## 2H-WSe2 [P63/mmc], interstitial Co
DFT-HSE06 results
full width at half maximum of the emission band at 300 K for hole capture at charge 0: 0.26 eV